Calculated properties

| Crystal | Space group | Method | Mean atomic volume [Å³/atom] |
|---|---|---|---|
| BaAgPO4 | I-4 | DFT (PBEsol) | 18.5 |